Bi2SeO6 (space group Ccce), (110) surface, 8.0 Å film by SCAN+rVV10 -> surface EA 4.0 eV
(0001) In₆IrO₁₂ surface (space group R-3, no. 148), top layer 3 O, then 3 O and 3 In, from the bulk band edges by DFT-r2SCAN -> surface EA 5.8 eV
(101) SmMg₂H₇ surface (space group P4₁2₁2, no. 92), top layer H, then 2 H, from the bulk band edges by DFT-HSE06 (remark: 4f levels left out) -> surface EA 2.8 eV
(010) Cu₂ZnSiTe₃S surface (space group Cm, no. 8), top layer Te, then Cu, from the bulk band edges by DFT-HSE06 -> surface EA 4.3 eV
Cu3V2O8 (space group P21/c), (001) surface, ending in O (out of VO) over O, V (out of VO) and Cu, from the bulk band edges by DFT-r2SCAN -> surface EA 6.8 eV
(01-11) Ba₃ZrSn₂O₉ surface (space group P-3m1, no. 164), top layer ZrSn₂O₆, then Ba₃O₃, from the bulk band edges by DFT-r2SCAN -> surface EA 2.5 eV
(001) La₅Gd₃O₁₂ surface (space group P1, no. 1), top layer La₃GdO₆, then LaO₂ and O, from the bulk band edges by DFT-HSE06 -> surface EA 0.0 eV
(101) gallium(III) selenide surface (space group I4₁md, no. 109), top layer a half layer of Ga, then 3 Se, from the bulk band edges by r²SCAN+rVV10 -> surface EA 3.2 eV